DFT results

Formula	Space group	Functional	Result
Ti6MoIr5	Cmmm	r2SCAN meta-GGA	imaginary dielectric function ε$_{2}$ (interband only) at 3 eV 21; imaginary dielectric function ε$_{2}$ (interband only) at 5 eV 14
La$_{3}$Cu$_{2}$AgIn$_{3}$	P-62m, #189	r2SCAN meta-GGA	imaginary dielectric function ε$_{2}$ (interband only) at 0.5 eV 52; imaginary dielectric function ε$_{2}$ (interband only) at 0.75 eV 37; imaginary dielectric function ε$_{2}$ (interband only) at 1 eV 36; imaginary dielectric function ε$_{2}$ (interband only) at 1.25 eV 39; imaginary dielectric function ε$_{2}$ (interband only) at 1.5 eV 28; imaginary dielectric function ε$_{2}$ (interband only) at 2 eV 28
Ti6IrN	P-1	r2SCAN meta-GGA	imaginary dielectric function ε$_{2}$ (interband only) at 3 eV 17; imaginary dielectric function ε$_{2}$ (interband only) at 5 eV 9.6
La$_{6}$RhAg$_{5}$	Cmmm, #65	r2SCAN meta-GGA	imaginary dielectric function ε$_{2}$ (interband only) at 0.5 eV 67; imaginary dielectric function ε$_{2}$ (interband only) at 0.75 eV 33; imaginary dielectric function ε$_{2}$ (interband only) at 1 eV 20; imaginary dielectric function ε$_{2}$ (interband only) at 1.25 eV 16; imaginary dielectric function ε$_{2}$ (interband only) at 1.5 eV 13; imaginary dielectric function ε$_{2}$ (interband only) at 2 eV 14
Ta$_{4}$Ru$_{5}$Ge	P4/mmm, #123	r2SCAN meta-GGA	imaginary dielectric function ε$_{2}$ (interband only) at 3 eV 24; imaginary dielectric function ε$_{2}$ (interband only) at 5 eV 15
In$_{2}$Ga$_{4}$Sn$_{3}$	C2/m, #12	r2SCAN meta-GGA	imaginary dielectric function ε$_{2}$ (interband only) at 3 eV 7.1; imaginary dielectric function ε$_{2}$ (interband only) at 5 eV 2.1
Sc$_{3}$MoB$_{7}$	Cmcm, #63	r2SCAN meta-GGA	imaginary dielectric function ε$_{2}$ (interband only) at 0.5 eV 57; imaginary dielectric function ε$_{2}$ (interband only) at 0.75 eV 27; imaginary dielectric function ε$_{2}$ (interband only) at 1 eV 29; imaginary dielectric function ε$_{2}$ (interband only) at 1.25 eV 24; imaginary dielectric function ε$_{2}$ (interband only) at 1.5 eV 17; imaginary dielectric function ε$_{2}$ (interband only) at 2 eV 16
Ca$_{2}$LaAg$_{3}$	Cmmm, #65	r2SCAN meta-GGA	imaginary dielectric function ε$_{2}$ (interband only) at 0.5 eV 79; imaginary dielectric function ε$_{2}$ (interband only) at 0.75 eV 36; imaginary dielectric function ε$_{2}$ (interband only) at 1 eV 19; imaginary dielectric function ε$_{2}$ (interband only) at 1.25 eV 11; imaginary dielectric function ε$_{2}$ (interband only) at 1.5 eV 7.0; imaginary dielectric function ε$_{2}$ (interband only) at 2 eV 7.3
Sr2IrAuAl4	Amm2	r2SCAN meta-GGA	imaginary dielectric function ε$_{2}$ (interband only) at 0.5 eV 60; imaginary dielectric function ε$_{2}$ (interband only) at 0.75 eV 40; imaginary dielectric function ε$_{2}$ (interband only) at 1 eV 25; imaginary dielectric function ε$_{2}$ (interband only) at 1.25 eV 19; imaginary dielectric function ε$_{2}$ (interband only) at 1.5 eV 18; imaginary dielectric function ε$_{2}$ (interband only) at 2 eV 10
Ta2VCo9	P4/mmm	r2SCAN meta-GGA	imaginary dielectric function ε$_{2}$ (interband only) at 3 eV 32; imaginary dielectric function ε$_{2}$ (interband only) at 5 eV 7.9
B2 YCd	-	r2SCAN meta-GGA	imaginary dielectric function ε$_{2}$ (interband only) at 0.5 eV 3.7; imaginary dielectric function ε$_{2}$ (interband only) at 0.75 eV 2.7; imaginary dielectric function ε$_{2}$ (interband only) at 1 eV 12; imaginary dielectric function ε$_{2}$ (interband only) at 1.25 eV 22; imaginary dielectric function ε$_{2}$ (interband only) at 1.5 eV 19; imaginary dielectric function ε$_{2}$ (interband only) at 2 eV 16
Ca$_{2}$PdSn$_{3}$	Cm, #8	r2SCAN meta-GGA	imaginary dielectric function ε$_{2}$ (interband only) at 0.5 eV 38; imaginary dielectric function ε$_{2}$ (interband only) at 0.75 eV 40; imaginary dielectric function ε$_{2}$ (interband only) at 1 eV 33; imaginary dielectric function ε$_{2}$ (interband only) at 1.25 eV 27; imaginary dielectric function ε$_{2}$ (interband only) at 1.5 eV 22; imaginary dielectric function ε$_{2}$ (interband only) at 2 eV 23
Mg$_{8}$Ag$_{6}$Zn	R-3, #148	r2SCAN meta-GGA	imaginary dielectric function ε$_{2}$ (interband only) at 3 eV 7.6; imaginary dielectric function ε$_{2}$ (interband only) at 5 eV 2.5
Ti$_{5}$Ge$_{2}$Sb	I4/mcm, #140	r2SCAN meta-GGA	imaginary dielectric function ε$_{2}$ (interband only) at 0.5 eV 56; imaginary dielectric function ε$_{2}$ (interband only) at 0.75 eV 32; imaginary dielectric function ε$_{2}$ (interband only) at 1 eV 25; imaginary dielectric function ε$_{2}$ (interband only) at 1.25 eV 21; imaginary dielectric function ε$_{2}$ (interband only) at 1.5 eV 19; imaginary dielectric function ε$_{2}$ (interband only) at 2 eV 18
Ba$_{2}$CuAu$_{6}$Ga	R-3m, #166	r2SCAN meta-GGA	imaginary dielectric function ε$_{2}$ (interband only) at 0.5 eV 28; imaginary dielectric function ε$_{2}$ (interband only) at 0.75 eV 29; imaginary dielectric function ε$_{2}$ (interband only) at 1 eV 29; imaginary dielectric function ε$_{2}$ (interband only) at 1.25 eV 24; imaginary dielectric function ε$_{2}$ (interband only) at 1.5 eV 16; imaginary dielectric function ε$_{2}$ (interband only) at 2 eV 17
HfRhSi	Pnma	r2SCAN meta-GGA	imaginary dielectric function ε$_{2}$ (interband only) at 3 eV 15; imaginary dielectric function ε$_{2}$ (interband only) at 5 eV 8.4
Mg$_{5}$PdAu$_{2}$In$_{2}$	P4/mbm, #127	r2SCAN meta-GGA	imaginary dielectric function ε$_{2}$ (interband only) at 0.5 eV 164; imaginary dielectric function ε$_{2}$ (interband only) at 0.75 eV 97; imaginary dielectric function ε$_{2}$ (interband only) at 1 eV 52; imaginary dielectric function ε$_{2}$ (interband only) at 1.25 eV 34; imaginary dielectric function ε$_{2}$ (interband only) at 1.5 eV 26; imaginary dielectric function ε$_{2}$ (interband only) at 2 eV 14
Hf$_{6}$C$_{3}$ON$_{2}$	C2/m, #12	r2SCAN meta-GGA	imaginary dielectric function ε$_{2}$ (interband only) at 3 eV 3.6; imaginary dielectric function ε$_{2}$ (interband only) at 5 eV 6.0
YCo$_{4}$Si$_{6}$	I-42m, #121	r2SCAN meta-GGA	imaginary dielectric function ε$_{2}$ (interband only) at 3 eV 20; imaginary dielectric function ε$_{2}$ (interband only) at 5 eV 12
LuRu$_{4}$B$_{4}$	I4$_{1}$/acd, #142	r2SCAN meta-GGA	imaginary dielectric function ε$_{2}$ (interband only) at 0.5 eV 34; imaginary dielectric function ε$_{2}$ (interband only) at 0.75 eV 20; imaginary dielectric function ε$_{2}$ (interband only) at 1 eV 32; imaginary dielectric function ε$_{2}$ (interband only) at 1.25 eV 35; imaginary dielectric function ε$_{2}$ (interband only) at 1.5 eV 31; imaginary dielectric function ε$_{2}$ (interband only) at 2 eV 28
LaIn$_{8}$	I4/mmm, #139	r2SCAN meta-GGA	imaginary dielectric function ε$_{2}$ (interband only) at 0.5 eV 147; imaginary dielectric function ε$_{2}$ (interband only) at 0.75 eV 101; imaginary dielectric function ε$_{2}$ (interband only) at 1 eV 83; imaginary dielectric function ε$_{2}$ (interband only) at 1.25 eV 75; imaginary dielectric function ε$_{2}$ (interband only) at 1.5 eV 55; imaginary dielectric function ε$_{2}$ (interband only) at 2 eV 26
Nb$_{4}$N$_{5}$	I4/m, #87	r2SCAN meta-GGA	imaginary dielectric function ε$_{2}$ (interband only) at 0.5 eV 1.1; imaginary dielectric function ε$_{2}$ (interband only) at 0.75 eV 6.7; imaginary dielectric function ε$_{2}$ (interband only) at 1 eV 14; imaginary dielectric function ε$_{2}$ (interband only) at 1.25 eV 25; imaginary dielectric function ε$_{2}$ (interband only) at 1.5 eV 30; imaginary dielectric function ε$_{2}$ (interband only) at 2 eV 23
CoNi$_{2}$InC	P4/mmm, #123	r2SCAN meta-GGA	imaginary dielectric function ε$_{2}$ (interband only) at 3 eV 7.8; imaginary dielectric function ε$_{2}$ (interband only) at 5 eV 15
LaRhP	I4$_{1}$md, #109	r2SCAN meta-GGA	imaginary dielectric function ε$_{2}$ (interband only) at 3 eV 10; imaginary dielectric function ε$_{2}$ (interband only) at 5 eV 8.6